Computed values

Q: What does PBEsol give for ordered ZrTa<sub>0.5</sub>Nb<sub>0.5</sub>O<sub>4</sub>F in P2?
A: The lowest optical phonon at the zone centre (negative if imaginary) is 91.36 cm⁻¹.

Task: estimate the PET-MAD-S 1.6 (machine-learned potential) result for Cs<sub>2</sub>AuBr in R3m.
Answer: lowest optical phonon at the zone centre (negative if imaginary) 43.19 cm⁻¹

Q: What does LDA give for TlYTe<sub>2</sub> in R3m?
A: The lowest optical phonon at the zone centre (negative if imaginary) is 49.73 cm⁻¹.

Q: What does SOGGA11 give for SrBeSbH in P3m1 (-3% strain applied along the [0001] axis)?
A: The lowest optical phonon at the zone centre (negative if imaginary) is 118.3 cm⁻¹.

Task: estimate the EAM (force field) result for Mg<sub>4</sub>Al in Immm.
Answer: lowest optical phonon at the zone centre (negative if imaginary) 82.88 cm⁻¹

Task: estimate the HSE06 result for LaNiCuGa in R3m.
Answer: lowest optical phonon at the zone centre (negative if imaginary) 84.21 cm⁻¹

Q: What does r2SCAN give for YScAl<sub>2</sub>N<sub>4</sub> in C2/m ((010) biaxial strain, ε = +2.4%)?
A: The lowest optical phonon at the zone centre (negative if imaginary) is 159.9 cm⁻¹, the mean electronic relative permittivity is 7.190 and the long-wavelength refractive index (mean over directions) is 2.681.

Q: What does PET-OMat-S (machine-learned potential) give for ScRhCu<sub>2</sub> in I4/mmm?
A: The lowest optical phonon at the zone centre (negative if imaginary) is 135.8 cm⁻¹.

Q: What does optB88-vdW give for AuIn<sub>2</sub> in Fm-3m (+0.75% strain applied along the [110] axis)?
A: The lowest optical phonon at the zone centre (negative if imaginary) is 106.5 cm⁻¹.

Task: estimate the PET-OMat-S (machine-learned potential) result for Nb<sub>4</sub>VCN<sub>4</sub> in P-6m2.
Answer: lowest optical phonon at the zone centre (negative if imaginary) 100.6 cm⁻¹

Task: estimate the PBEsol result for BaIn<sub>2</sub>P<sub>2</sub> in R-3m.
Answer: lowest optical phonon at the zone centre (negative if imaginary) 58.04 cm⁻¹

Task: estimate the r2SCAN result for Na2BaSiS4 in I-42m.
Answer: lowest optical phonon at the zone centre (negative if imaginary) 84.41 cm⁻¹, mean electronic relative permittivity 3.953, long-wavelength refractive index (mean over directions) 1.988 and birefringence (extraordinary less ordinary index) 0.057

Q: What does PBEsol give for RbCdIrH6 in F-43m?
A: The lowest optical phonon at the zone centre (negative if imaginary) is -38.24 cm⁻¹, the mean electronic relative permittivity is 5.419, the long-wavelength refractive index (mean over directions) is 2.328 and the birefringence (extraordinary less ordinary index) is 0.000.

Task: estimate the PBEsol result for Mg2Ru3In in Cmmm.
Answer: lowest optical phonon at the zone centre (negative if imaginary) -104.7 cm⁻¹

Task: estimate the PBEsol result for YTiSe in P4/nmm.
Answer: lowest optical phonon at the zone centre (negative if imaginary) 70.49 cm⁻¹

Q: What does PBEsol give for Cu2GeTe3 in Imm2 (-1% biaxial strain in the (010) plane)?
A: The lowest optical phonon at the zone centre (negative if imaginary) is 44.51 cm⁻¹.

Task: estimate the MACE-MPA-0 (machine-learned potential) result for CsHfI<sub>3</sub> in P6<sub>3</sub>/mmc.
Answer: lowest optical phonon at the zone centre (negative if imaginary) -34.08 cm⁻¹

Q: What does MACE-MPA-0 (machine-learned potential) give for Cu<sub>2</sub>MgGeS<sub>2</sub>Se<sub>2</sub> in C2?
A: The lowest optical phonon at the zone centre (negative if imaginary) is 66.57 cm⁻¹.

Q: What does r2SCAN give for BaIr2Cu in R3m (-3.6% biaxial strain in the (0001) plane, other dimensions held)?
A: The lowest optical phonon at the zone centre (negative if imaginary) is 60.68 cm⁻¹.

Q: What does HISS give for MgHg<sub>2</sub>BeTe<sub>4</sub> in P-4m2?
A: The lowest optical phonon at the zone centre (negative if imaginary) is 27.45 cm⁻¹.

Task: estimate the PBEsol result for YIr2B2C in I4/mmm.
Answer: lowest optical phonon at the zone centre (negative if imaginary) 99.26 cm⁻¹, resistivity from phonons at 300 K (in the basal plane) 12.65 μΩ cm, resistivity from phonons at 300 K (along c) 16.91 μΩ cm, electron-phonon coupling constant λ 0.339 and electrons' mean free path at 300 K 9.432 nm

Q: What does PBEsol give for In<sub>4</sub>NP<sub>2</sub>As in P-4m2?
A: The lowest optical phonon at the zone centre (negative if imaginary) is 44.75 cm⁻¹, the mean lattice thermal conductivity at 300 K is 15.85 W/(m K), the lattice thermal conductivity across the c axis at 300 K is 17.32 W/(m K), the lattice thermal conductivity along the c axis at 300 K is 12.90 W/(m K) and the mean lattice thermal conductivity at 300 K with a single isotope of each element is 15.87 W/(m K).

Q: What does LDA give for ordered W<sub>0.25</sub>Mo<sub>0.75</sub>S<sub>2</sub> in P-6m2?
A: The lowest optical phonon at the zone centre (negative if imaginary) is 21.53 cm⁻¹.

Task: estimate the HSE06 result for ordered Hf<sub>1.5</sub>Zr<sub>0.5</sub>Sn in P-4m2.
Answer: lowest optical phonon at the zone centre (negative if imaginary) 62.33 cm⁻¹